First-principles data

1. NaCeBe2H8 (space group R-3): DFT (r2SCAN) magnitude of the Be quadrupole coupling constant 0.576 MHz, highest-frequency Be NQR line 0.288 MHz
2. tetragonal LaNi2P4 (space group I4/mmm): DFT (r2SCAN) magnitude of the Ni quadrupole coupling constant 6.39 MHz, highest-frequency Ni NQR line 3.19 MHz, main component Vzz of the EFG tensor at P 7.79 ×10²¹ V/m², ηQ(P) 0.61
3. V2NiPt6 (space group Fmmm): DFT (r2SCAN) magnitude of the Ni quadrupole coupling constant 4.55 MHz, highest-frequency Ni NQR line 2.37 MHz
4. β-Cu2HgI4 (space group I-42m): r2SCAN+rVV10 magnitude of the I quadrupole coupling constant 505 MHz, highest-frequency I NQR line 135 MHz
5. orthorhombic Mn2GaB2 (space group Cmmm): DFT (r2SCAN) magnitude of the Ga quadrupole coupling constant 13.5 MHz, highest-frequency Ga NQR line 6.73 MHz, main component Vzz of the EFG tensor at B -0.73 ×10²¹ V/m², ηQ(B) 0.26, magnitude of the B quadrupole coupling constant 0.713 MHz, highest-frequency B NQR line 0.361 MHz
6. BaCaFeSe3 (space group Cmcm): r2SCAN+rVV10 magnitude of the Ca quadrupole coupling constant 0.594 MHz, highest-frequency Ca NQR line 0.119 MHz, main component Vzz of the EFG tensor at Fe -10.9 ×10²¹ V/m², ηQ(Fe) 0.99
7. Ba2AgCuS2F2 (space group P-4m2): DFT (r2SCAN) magnitude of the S quadrupole coupling constant 1.63 MHz, highest-frequency S NQR line 0.872 MHz
8. Ni2AuAl2 (space group P4/mbm): DFT (r2SCAN) magnitude of the Al quadrupole coupling constant 9.25 MHz, highest-frequency Al NQR line 2.59 MHz
9. Mo2CoNi6 (space group C2/m): DFT (r2SCAN) magnitude of the Co quadrupole coupling constant 28.0 MHz, highest-frequency Co NQR line 6.00 MHz
10. Li2V2O3(PO4)2 (space group P21212): DFT (r2SCAN) magnitude of the V quadrupole coupling constant 4.00 MHz, highest-frequency V NQR line 0.801 MHz, main component Vzz of the EFG tensor at P -4.16 ×10²¹ V/m², ηQ(P) 0.02
11. BaPd2InSb (space group P4/nmm): DFT (r2SCAN) magnitude of the In quadrupole coupling constant 57.1 MHz, highest-frequency In NQR line 9.52 MHz, main component Vzz of the EFG tensor at Sb 5.78 ×10²¹ V/m², ηQ(Sb) 0.00, magnitude of the Sb quadrupole coupling constant 75.8 MHz, highest-frequency Sb NQR line 22.8 MHz
12. monoclinic Au8InGe2 (space group C2/m): DFT (r2SCAN) magnitude of the Ge quadrupole coupling constant 13.8 MHz, highest-frequency Ge NQR line 2.26 MHz
13. hexagonal SrCo2Si (space group P6_3/mmc): DFT (r2SCAN) magnitude of the Co quadrupole coupling constant 43.7 MHz, highest-frequency Co NQR line 9.36 MHz, main component Vzz of the EFG tensor at Si 5.14 ×10²¹ V/m², ηQ(Si) 0.00
14. Ba2Br3Cl (space group P-4m2): r2SCAN+rVV10 magnitude of the Cl quadrupole coupling constant 0.620 MHz, highest-frequency Cl NQR line 0.310 MHz
15. orthorhombic V2W5Cr (space group Pbam): DFT (r2SCAN) magnitude of the Cr quadrupole coupling constant 4.37 MHz, highest-frequency Cr NQR line 2.29 MHz
16. Hg(NH2)Cl (space group Pmma): r2SCAN+rVV10 magnitude of the H quadrupole coupling constant 0.214 MHz, highest-frequency H NQR line 0.163 MHz, main component Vzz of the EFG tensor at Cl 1.22 ×10²¹ V/m², ηQ(Cl) 0.10, magnitude of the Cl quadrupole coupling constant 2.41 MHz, highest-frequency Cl NQR line 1.21 MHz
17. triclinic RbAsIF3 (space group P-1): DFT (r2SCAN) magnitude of the As quadrupole coupling constant 173 MHz, highest-frequency As NQR line 86.6 MHz, main component Vzz of the EFG tensor at I -7.57 ×10²¹ V/m², ηQ(I) 0.87, magnitude of the I quadrupole coupling constant 126 MHz, highest-frequency I NQR line 34.0 MHz
18. orthorhombic NiGeS (space group Pca2_1): DFT (r2SCAN) magnitude of the Ge quadrupole coupling constant 41.4 MHz, highest-frequency Ge NQR line 6.90 MHz, main component Vzz of the EFG tensor at S 2.00 ×10²¹ V/m², ηQ(S) 0.36, magnitude of the S quadrupole coupling constant 3.36 MHz, highest-frequency S NQR line 1.72 MHz
19. tetragonal BaPdInSi2 (space group I4mm): DFT (r2SCAN) magnitude of the In quadrupole coupling constant 139 MHz, highest-frequency In NQR line 23.1 MHz, main component Vzz of the EFG tensor at Si 4.53 ×10²¹ V/m², ηQ(Si) 0.59
20. CsCu2Se2 (space group I4/mmm): DFT (r2SCAN) magnitude of the Cu quadrupole coupling constant 14.8 MHz, highest-frequency Cu NQR line 7.40 MHz, main component Vzz of the EFG tensor at Se -9.46 ×10²¹ V/m², ηQ(Se) 0.00
21. monoclinic Cr2TaTe6 (space group C2/m): r2SCAN+rVV10 magnitude of the Ta quadrupole coupling constant 1306 MHz, highest-frequency Ta NQR line 274 MHz
22. orthorhombic CuCrGeS4 (space group Imma): DFT (r2SCAN) magnitude of the Cr quadrupole coupling constant 2.46 MHz, highest-frequency Cr NQR line 1.24 MHz, main component Vzz of the EFG tensor at Ge -2.18 ×10²¹ V/m², ηQ(Ge) 0.30, magnitude of the Ge quadrupole coupling constant 10.3 MHz, highest-frequency Ge NQR line 1.71 MHz
23. LaGa3 (space group P63/mmc): DFT (r2SCAN) magnitude of the Ga quadrupole coupling constant 5.74 MHz, highest-frequency Ga NQR line 3.02 MHz
24. SrNbO2N (space group Ima2): DFT (r2SCAN) magnitude of the Nb quadrupole coupling constant 57.2 MHz, highest-frequency Nb NQR line 9.54 MHz, main component Vzz of the EFG tensor at N -3.08 ×10²¹ V/m², ηQ(N) 0.25, magnitude of the N quadrupole coupling constant 1.52 MHz, highest-frequency N NQR line 1.24 MHz
25. rhombohedral Sc2Mg2Zn15 (space group R-3m): DFT (r2SCAN) magnitude of the Mg quadrupole coupling constant 0.627 MHz, highest-frequency Mg NQR line 0.188 MHz
26. Ca2LaMoO6 (space group P-1): r2SCAN+U magnitude of the La quadrupole coupling constant 113 MHz, highest-frequency La NQR line 23.7 MHz, main component Vzz of the EFG tensor at Mo 6.93 ×10²¹ V/m², ηQ(Mo) 0.41, magnitude of the Mo quadrupole coupling constant 3.69 MHz, highest-frequency Mo NQR line 1.07 MHz
27. Zr4NbC4 (space group I4/m): DFT (r2SCAN) magnitude of the Nb quadrupole coupling constant 156 MHz, highest-frequency Nb NQR line 26.1 MHz, main component Vzz of the EFG tensor at C -0.98 ×10²¹ V/m², ηQ(C) 0.14
28. tetragonal La4Bi2Te (space group I-42d): r2SCAN+rVV10 magnitude of the Bi quadrupole coupling constant 119 MHz, highest-frequency Bi NQR line 19.9 MHz, main component Vzz of the EFG tensor at Te 9.07 ×10²¹ V/m², ηQ(Te) 0.00
29. RbLi6(BO3)2F (space group Pnma): DFT (r2SCAN) magnitude of the B quadrupole coupling constant 2.62 MHz, highest-frequency B NQR line 1.32 MHz, main component Vzz of the EFG tensor at F -1.28 ×10²¹ V/m², ηQ(F) 0.51
30. trigonal KMnPuCl6 (space group P-31c): r2SCAN+U magnitude of the Mn quadrupole coupling constant 1.21 MHz, highest-frequency Mn NQR line 0.342 MHz, main component Vzz of the EFG tensor at Cl -5.11 ×10²¹ V/m², ηQ(Cl) 0.45, magnitude of the Cl quadrupole coupling constant 10.1 MHz, highest-frequency Cl NQR line 5.21 MHz
31. tetragonal SrNi6As2 (space group P4/mmm): DFT (r2SCAN) magnitude of the As quadrupole coupling constant 40.8 MHz, highest-frequency As NQR line 20.4 MHz
32. tetragonal Sr2Ag4InGa3 (space group P-4m2): DFT (r2SCAN) magnitude of the In quadrupole coupling constant 165 MHz, highest-frequency In NQR line 27.4 MHz